Formula; Space group; System; Theory; Result
monoclinic CuGa₂Cl₈; P2₁/c, monoclinic; -; r²SCAN+U+rVV10; "energy above the ground-state hull 0.0 meV/atom; ρ 2.89 g/cm³"
monoclinic Tl₃Cu₃Ta₂S₈; C2, monoclinic; -; DFT-HSE06; "theoretical minimum direct energy gap 3.00 eV; bandgap calculated with spin–orbit coupling (SOC) 2.41 eV; theoretical minimum direct band gap with spin-orbit coupling 2.78 eV"
PtAlNbO6; Pna21; -; DFT-r2SCAN; total magnetic moment per atom 0.00 μ_B/atom
tetragonal Co₄Pt₅; I4/mmm, tetragonal; -; DFT-PBEsol; "a 8.055 Å; unit cell dimension c 3.671 Å; ρ 16.89 g/cm³; mean distance to the closest neighbouring atom 2.585 Å"
hexagonal Y₃Mg₃Zn₂Al; P-62m, hexagonal; -; DFT-r2SCAN; "Re(ε) at 633 nm -7.3; absorptive part ε2 of the complex permittivity for 633 nm light 23"
tetragonal Sr₂IrO₄; I4/mmm, tetragonal; -; DFT-r2SCAN; "imaginary part of the interband dielectric function at 3 eV 1.2; imaginary part of the interband dielectric function at 5 eV 2.0"
rhombohedral Li₆SeO₆; R-3, rhombohedral; -; DFT-r2SCAN; "Se 4p orbital occupancy per atom 1.4; centroid of the occupied Se 4p PDOS (E_VBM = 0) -5.77 eV; O 2p orbital occupancy per atom 5.2; centroid of the occupied O 2p PDOS (E_VBM = 0) -2.00 eV"
tetragonal Zn₃BeS₄; I-42m, tetragonal; erbium incorporated on the zinc sublattice, on the 2a site, fractional coordinates 0, 0, 0; r²SCAN with HSE06 band edges; "unpaired electron count excluding 4f shells at charge +1 0.00; unpaired electron count excluding 4f shells at charge 0 1; unpaired electron count excluding 4f shells at charge -1 0.00"
hexagonal Cs₂W₃O₉(TeO₃); P6₃, hexagonal; -; BLYP; "orientation-averaged shear modulus G 18.9 GPa; isotropic modulus of elasticity E 49.1 GPa; effective isotropic Poisson ratio 0.301; c11 118 GPa; c12 51.7 GPa; c13 20.0 GPa"
trigonal Cs₃RbK₂Bi₂; P3m1, trigonal; -; DFT-HSE06; theoretical bandgap energy 0.41 eV
orthorhombic Mg₂OSe; Pmmn, orthorhombic; chlorine incorporated on the oxygen sublattice; DFT-HSE06; "charge-state transition level (+/0) referenced to the VBM 3.55 eV; charge-state transition level (+/0) under the CBM 0.02 eV"
orthorhombic Mg₄Sn₃; Immm, orthorhombic; -; DFT-r2SCAN; "imaginary part of the interband dielectric function at 3 eV 12; imaginary part of the interband dielectric function at 5 eV 2.4"